Calculated properties

Crystal & Symmetry & Functional & n(Ag 4d) per atom summed over filled states & Barycentre of the filled part of the Ag 4d band referenced to the valence band edge E$_{v}$ [eV] & n(V 3d) per atom summed over filled states & Barycentre of the filled part of the V 3d band referenced to the valence band edge E$_{v}$ [eV] & n(Te 5s) per atom summed over filled states & Barycentre of the filled part of the Te 5s band referenced to the valence band edge E$_{v}$ [eV] \\
\hline
Ag$_{3}$VTe$_{4}$ & No. 31 & r²SCAN+rVV10 & 9.9 & -4.32 & 3.8 & -2.09 & 1.8 & -11.35 \\